{"formula": "MgAg2In", "sg": "P63/mmc", "xc": "r2SCAN", "energy above hull (E_hull) [meV per atom]": 15, "cohesive energy [eV per atom]": 2.61, "density of states at the Fermi level [per eV per atom]": 0.22, "bare linear specific-heat coefficient γb [mJ/(mol K²)]": 2.04, "mass density [g/cm^3]": 7.49}
{"formula": "ScHf5Co6", "sg": "Cmmm", "xc": "r2SCAN", "energy above hull (E_hull) [meV per atom]": 0.0, "cohesive energy [eV per atom]": 5.76, "density of states at the Fermi level [per eV per atom]": 0.36, "bare linear specific-heat coefficient γb [mJ/(mol K²)]": 10.2, "mass density [g/cm^3]": 11.28, "formation energy per atom including spin-orbit coupling [eV per atom]": -0.418}
{"formula": "Ba2MgPt4Sn3", "sg": "P-4m2", "xc": "r2SCAN", "energy above hull (E_hull) [meV per atom]": 51, "cohesive energy [eV per atom]": 4.68, "density of states at the Fermi level [per eV per atom]": 0.58, "bare linear specific-heat coefficient γb [mJ/(mol K²)]": 13.6, "mass density [g/cm^3]": 9.94, "formation energy per atom including spin-orbit coupling [eV per atom]": -0.822}
{"formula": "Co4PtNi4", "sg": "I4/mmm", "xc": "PBEsol+DMFT", "coefficient of the T-linear term in the electronic heat capacity [mJ/(mol K²)]": 211.41}
{"formula": "ScNbCo2Bi2", "sg": "Pmn21", "xc": "r2SCAN", "S_vib(50 K) [J/(mol K)]": 18.0, "S_vib(100 K) [J/(mol K)]": 63.0, "S_vib(200 K) [J/(mol K)]": 141.0, "S_vib(298 K) [J/(mol K)]": 195.0, "S_vib(600 K) [J/(mol K)]": 296.4, "S_vib(1000 K) [J/(mol K)]": 372.0}
{"formula": "Hf2TiC2", "sg": "C2/m", "xc": "r2SCAN", "energy above hull (E_hull) [meV per atom]": 50, "cohesive energy [eV per atom]": 7.40, "density of states at the Fermi level [per eV per atom]": 0.33, "bare linear specific-heat coefficient γb [mJ/(mol K²)]": 3.90, "mass density [g/cm^3]": 10.16, "formation energy per atom including spin-orbit coupling [eV per atom]": -0.871}
{"formula": "LaTeF", "sg": "P63/mmc", "xc": "r2SCAN", "S_vib(50 K) [J/(mol K)]": 14.4, "S_vib(100 K) [J/(mol K)]": 42.0, "S_vib(200 K) [J/(mol K)]": 83.7, "S_vib(298 K) [J/(mol K)]": 111.3, "S_vib(600 K) [J/(mol K)]": 162.3, "S_vib(1000 K) [J/(mol K)]": 200.1}
{"formula": "YNi2Au3", "sg": "C2221", "xc": "PET-MAD, harmonic, at constant volume, on a structure that the potential relaxed and DFT didn't", "harmonic phonon heat capacity at 298 K calculated with a machine-learned potential [J/(mol K)]": 144.0}
{"formula": "Ti3Fe4Ge2Si2", "sg": "Immm", "xc": "r2SCAN", "energy above hull (E_hull) [meV per atom]": 67, "cohesive energy [eV per atom]": 4.98, "density of states at the Fermi level [per eV per atom]": 0.35, "bare linear specific-heat coefficient γb [mJ/(mol K²)]": 9.0, "mass density [g/cm^3]": 6.24}
{"formula": "Ca4Al2Sn5", "sg": "P2/m", "xc": "r2SCAN", "energy above hull (E_hull) [meV per atom]": 76, "cohesive energy [eV per atom]": 3.38, "density of states at the Fermi level [per eV per atom]": 0.27, "bare linear specific-heat coefficient γb [mJ/(mol K²)]": 7.2, "mass density [g/cm^3]": 4.32, "formation energy per atom including spin-orbit coupling [eV per atom]": -0.487}
{"formula": "Bi5S8", "sg": "F-43m", "xc": "r2SCAN+rVV10", "energy above hull (E_hull) [meV per atom]": 138, "cohesive energy [eV per atom]": 3.17, "density of states at the Fermi level [per eV per atom]": 0.24, "bare linear specific-heat coefficient γb [mJ/(mol K²)]": 7.5, "mass density [g/cm^3]": 5.60, "formation energy per atom including spin-orbit coupling [eV per atom]": -0.175}
{"formula": "Li5HgCd4", "sg": "P4/mmm", "xc": "r2SCAN", "energy above hull (E_hull) [meV per atom]": 16, "cohesive energy [eV per atom]": 1.53, "density of states at the Fermi level [per eV per atom]": 0.31, "bare linear specific-heat coefficient γb [mJ/(mol K²)]": 7.2, "mass density [g/cm^3]": 6.38, "formation energy per atom including spin-orbit coupling [eV per atom]": -0.280}